[r²SCAN+U] Ba2CuMn(P2O7)2 (#1): formation energy per atom = -2.66 eV atom⁻¹
[r²SCAN] Re2FePt (#187): formation energy per atom = 0.08 eV atom⁻¹
[r²SCAN+rVV10] AgTeSe (#1): formation energy per atom = 0.04 eV atom⁻¹
[SCAN] Tl4CdI6 (#128): formation energy per atom = -0.68 eV atom⁻¹
[r²SCAN] Li4GeSiO6 (#31): formation energy per atom = -2.43 eV atom⁻¹
[r²SCAN+U] Na2CrCl4 (#14): formation energy per atom = -1.77 eV atom⁻¹
[optB88-vdW] Mg2Ge (#189) (remark: doubtful: it includes the strain energy of another functional's geometry): formation energy per atom = -0.27 eV atom⁻¹ [experimental value: Mg2Ge (Fm-3m): formation enthalpy -115 kJ/mol]
[LDA] CdZn4S4Te (#160) (remark: doubtful: it includes the strain energy of another functional's geometry): formation energy per atom = -0.68 eV atom⁻¹